rhombohedral Zr$_5$S$_8$ [R$\bar{3}$m, no. 166] was studied in r2SCAN, where its ω$_p$ equals 3.66 eV, its rms electron group velocity at E$_F$ equals 5.87 ×10⁵ m/s, its ρλ equals 22.8 ×10⁻¹⁶ Ω m², its minimum plasma frequency equals 3.47 eV, its largest principal plasma frequency equals 3.75 eV and its electrical resistivity times electron mean free path (ρ·λ) for transport along the best axis equals 21.7 ×10⁻¹⁶ Ω m².
monoclinic Ca$_4$MgIn [C2/m, no. 12] was studied in r2SCAN, where its ω$_p$ equals 3.88 eV, its rms electron group velocity at E$_F$ equals 5.39 ×10⁵ m/s, its ρλ equals 19.4 ×10⁻¹⁶ Ω m², its minimum plasma frequency equals 2.78 eV, its largest principal plasma frequency equals 4.48 eV and its electrical resistivity times electron mean free path (ρ·λ) for transport along the best axis equals 15.0 ×10⁻¹⁶ Ω m².
Within r2SCAN, monoclinic Sr$_3$Pd$_2$Cu$_4$ [C2/m, no. 12] is found to have an ω$_p$ of 4.65 eV, an rms electron group velocity at E$_F$ of 7.17 ×10⁵ m/s, a ρλ of 16.9 ×10⁻¹⁶ Ω m², a minimum plasma frequency of 3.67 eV, a largest principal plasma frequency of 5.11 eV and an electrical resistivity times electron mean free path (ρ·λ) for transport along the best axis of 13.7 ×10⁻¹⁶ Ω m².
Within r2SCAN+U, BaMnAsO6 [P312] is found to have an ω$_p$ of 0.29 eV, an rms electron group velocity at E$_F$ of 0.77 ×10⁵ m/s, a ρλ of 467 ×10⁻¹⁶ Ω m², a minimum plasma frequency of 0.29 eV, a largest principal plasma frequency of 0.30 eV and an electrical resistivity times electron mean free path (ρ·λ) for transport along the best axis of 426 ×10⁻¹⁶ Ω m².
Sr3CaRh [C2/m] was studied in r2SCAN, where its ω$_p$ equals 2.41 eV, its rms electron group velocity at E$_F$ equals 3.93 ×10⁵ m/s, its ρλ equals 34.7 ×10⁻¹⁶ Ω m², its minimum plasma frequency equals 2.32 eV, its largest principal plasma frequency equals 2.55 eV and its electrical resistivity times electron mean free path (ρ·λ) for transport along the best axis equals 30.8 ×10⁻¹⁶ Ω m².
Within r2SCAN, tetragonal Th$_2$Cu$_4$GaSi$_3$ [P$\bar{4}$m2, no. 115] is found to have an ω$_p$ of 3.58 eV, an rms electron group velocity at E$_F$ of 5.96 ×10⁵ m/s, a ρλ of 24.8 ×10⁻¹⁶ Ω m², a minimum plasma frequency of 2.61 eV, a largest principal plasma frequency of 3.97 eV and an electrical resistivity times electron mean free path (ρ·λ) for transport along the best axis of 21.2 ×10⁻¹⁶ Ω m².
tetragonal Sr$_2$CoHfO$_6$ [P4/mmm, no. 123] was studied in r2SCAN+U, where its ω$_p$ equals 2.09 eV, its rms electron group velocity at E$_F$ equals 5.28 ×10⁵ m/s, its ρλ equals 61.3 ×10⁻¹⁶ Ω m², its minimum plasma frequency equals 1.53 eV, its largest principal plasma frequency equals 2.31 eV and its electrical resistivity times electron mean free path (ρ·λ) for transport along the best axis equals 50.8 ×10⁻¹⁶ Ω m².
Within r2SCAN, monoclinic LaNiC$_2$ (lanthanum nickel carbide) [Cc, no. 9] is found to have an ω$_p$ of 2.24 eV, an rms electron group velocity at E$_F$ of 2.50 ×10⁵ m/s, a ρλ of 26.0 ×10⁻¹⁶ Ω m², a minimum plasma frequency of 1.89 eV, a largest principal plasma frequency of 2.68 eV and an electrical resistivity times electron mean free path (ρ·λ) for transport along the best axis of 19.7 ×10⁻¹⁶ Ω m².